HSE gives SrSi7N10 in Pc a calculated Eg (direct) of 5.54 eV and a calculated band gap including spin-orbit coupling of 5.32 eV.